Computed values

With r²SCAN, we obtain for Ag4TiTa3O12 in R-3 a volume of the unit cell (hexagonal axes) of 705.0 Å³, a number of atoms in the cell of 60 and a volume per atom of 11.75 Å³.
With GGA-PBE, we obtain for ferroselite (iron diselenide) (remark: doubtful) a volume of the unit cell (Z = 2) of 100.4 Å³ and a volume per atom of 16.73 Å³.
Calculations on YHf3N3 in No. 11 with r²SCAN yield a volume of the unit cell (14 atoms) of 196.0 Å³.
Calculations on C40H28N2NiO6 in No. 2 with r2SCAN+rVV10 yield a volume of the unit cell (Z = 1) of 724.6 Å³ and a volume per atom of 9.410 Å³.
Calculations on SbScSe2Te in No. 160 with PBE+D3(BJ) yield a volume of the unit cell (hexagonal axes) of 393.3 Å³ and a number of atoms in the cell of 15.
Calculations on RuIr2Cu in No. 123 with PET-OMat-S (machine-learned potential) yield a volume of the unit cell (Z = 1) of 54.95 Å³.
Calculations on PbSiGe2 in No. 25 with HSE06 yield a volume of the unit cell of 208.6 Å³ and a number of formula units Z of 2.
Calculations on In2BiP in No. 99 with GGA-PBE yield a volume of the unit cell of 110.9 Å³ and a number of formula units Z of 1.
With PET-OMat-S (machine-learned potential), we obtain for Mn3Co4Ge in No. 63 a volume of the unit cell (Z = 4) of 370.7 Å³ and a volume per atom of 11.59 Å³.
With GGA-PBEsol, we obtain for ScPb2TaO6 in No. 123 a volume of the unit cell (Z = 1) of 132.9 Å³.
Calculations on AuSi15B8P8 in No. 5 with r²SCAN yield a volume of the unit cell of 983.0 Å³ and a number of atoms in the cell of 64.
With r²SCAN, we obtain for Sc3Pt2In in No. 123 a volume of the unit cell of 116.2 Å³ and a number of formula units Z of 1.
With GGA-PBEsol, we obtain for Ti2Mo2Ru in I4/mmm a volume of the unit cell of 148.3 Å³ and a number of atoms in the cell of 10.
With GGA-PBEsol, we obtain for La4InGa3 in No. 166 a volume of the unit cell (hexagonal axes) of 637.4 Å³ and a number of formula units Z of 3.
With r²SCAN, we obtain for Hf4Fe3Zn in P4/mmm a volume of the unit cell (8 atoms) of 126.7 Å³ and a volume per atom of 15.84 Å³.
Calculations on FeCo7 in No. 69 with PET-OMat-S (machine-learned potential) yield a volume of the unit cell (32 atoms) of 351.2 Å³.
With HSE12s, we obtain for Ba2AgPd3Zn4 in No. 21 a volume of the unit cell of 448.5 Å³, a number of formula units Z of 2 and a volume per atom of 22.42 Å³.
With PBEsol, at 300 K with vibrations, on the crystal relaxed again in that, we obtain for iridium a volume of the unit cell of 56.52 Å³ and a number of atoms in the cell of 4.
With GGA-PBE, we obtain for NaInS2 in No. 166 a volume of the unit cell (hexagonal axes, 12 atoms) of 258.1 Å³.
Calculations on BaVSi3O9 in No. 9 with PBE+U yield a volume of the unit cell (Z = 4) of 766.1 Å³.
Calculations on TaSeS in R3m with r²SCAN yield a volume of the unit cell (hexagonal axes) of 197.2 Å³ and a number of atoms in the cell of 9.
Calculations on Ba3ScRu2O9 in No. 164 with MACE-MPA-0 (machine-learned potential) yield a volume of the unit cell (15 atoms) of 206.6 Å³.
With rVV10, we obtain for Ba2SrTl3S3Cl3 in Cm a volume of the unit cell of 786.4 Å³ and a number of formula units Z of 2.
Calculations on KNaCu2O4 in No. 63 with r2SCAN+rVV10 yield a volume of the unit cell of 420.8 Å³ and a number of formula units Z of 4.
Calculations on PbSiP2 in No. 122 with HISS yield a volume of the unit cell (16 atoms) of 356.8 Å³.
Calculations on potassium tantalum oxide in No. 65 with HSE06 yield a volume of the unit cell of 268.1 Å³ and a number of atoms in the cell of 20.
Calculations on Ca2Mn3Ni3Al2B2 in No. 183 with r²SCAN yield a volume of the unit cell of 170.2 Å³, a number of formula units Z of 1 and a volume per atom of 14.18 Å³.
With r²SCAN, we obtain for chromium mononitride in No. 11 a volume of the unit cell (20 atoms) of 215.8 Å³.
With PBE+D3(BJ), we obtain for PdTa2S4TeSe in Cm a volume of the unit cell of 365.2 Å³ and a number of atoms in the cell of 18.
With r2SCAN+D4, we obtain for BaSrCdAs2 in Cmc21 a volume of the unit cell (20 atoms) of 605.6 Å³.
With GGA-PBEsol, we obtain for BeB2S4 in No. 82 a volume of the unit cell of 192.9 Å³ and a number of atoms in the cell of 14.
With GGA-PBEsol, we obtain for Ca2Fe2Cu in No. 71 (remark: not the ground state) a volume of the unit cell of 191.2 Å³, a number of atoms in the cell of 10 and a volume per atom of 19.12 Å³.